Ba5PtAg2O (Cmc21) by r2SCAN -> conventional cell volume 1324 Å³, number of atoms in the cell 36, volume per atom 36.79 Å³
AgCu3Ba2O4 (No. 12) by HSE06 -> conventional cell volume 344.4 Å³, number of formula units Z 2
ZnVO3 (Cmcm) by r2SCAN -> conventional cell volume (Z = 4) 278.1 Å³, volume per atom 13.90 Å³
NbP (No. 225) by PBEsol -> conventional cell volume (Z = 4) 126.5 Å³
Ga4ScLa (No. 191) by LDA -> conventional cell volume (6 atoms) 114.2 Å³
NbTi5C3 (No. 157) by HSE06 -> conventional cell volume 118.4 Å³, number of formula units Z 1
KSbF6 (No. 132) by SevenNet-l3i5 (machine-learned potential) -> conventional cell volume 283.2 Å³, number of formula units Z 2
W2NbTa (No. 6) by PET-OMAD-S (machine-learned potential) -> conventional cell volume 66.14 Å³, number of formula units Z 1
TiZrHf2O8 (No. 111) by WC -> conventional cell volume (12 atoms) 127.9 Å³
perovskite SnBaO3 by HSE06 -> conventional cell volume 70.00 Å³, number of atoms in the cell 5
Nb2WTaSi4P4 (No. 107) by r2SCAN -> conventional cell volume (24 atoms) 357.7 Å³
Pb3SSe2 (No. 12) by PBEsol -> conventional cell volume 330.2 Å³, number of atoms in the cell 12, volume per atom 27.52 Å³
B19 PdTi (No. 51) by revTPSS -> conventional cell volume (Z = 2) 60.80 Å³
MgGaCH (P4/mmm) by PBE -> conventional cell volume 43.94 Å³, number of formula units Z 1, volume per atom 10.98 Å³
Co9NbTa2 (No. 164) by r2SCAN -> conventional cell volume (Z = 1) 142.3 Å³, volume per atom 11.86 Å³
vacancy-ordered double perovskite SnCs2Br6 (No. 225) by PBE -> conventional cell volume (Z = 4) 1382 Å³
InRbBr3 (No. 148) by r2SCAN+rVV10 -> conventional cell volume (hexagonal axes) 1069 Å³, number of formula units Z 6
AgK3Rb2O2Te (No. 25) by AM05 -> conventional cell volume 286.6 Å³, number of atoms in the cell 9
Mg2PbN2 (No. 164) by PET-OMat-S (machine-learned potential) -> conventional cell volume (Z = 1) 74.56 Å³
RuTi3 (No. 225) by r2SCAN -> conventional cell volume 251.6 Å³, number of atoms in the cell 16, volume per atom 15.73 Å³
SnZn2AgSr (No. 44) by r2SCAN+rVV10+SOC -> conventional cell volume 222.0 Å³, number of formula units Z 2
LaAsO4 (No. 141) by HSE06 -> conventional cell volume (24 atoms) 358.6 Å³
Ag3LiI4 (No. 215) by GFN1-xTB (tight binding) -> conventional cell volume (8 atoms) 275.8 Å³, volume per atom 34.48 Å³
CuAg2FrTe2 (No. 12) by PBEsol -> conventional cell volume 440.9 Å³, number of atoms in the cell 12